| Crystal | Symmetry | Functional | Unit-cell volume [Å³] | Number of formula units Z |
|---|---|---|---|---|
| TiW2Al5 | P4/mmm | r²SCAN | 121.2 | 1 |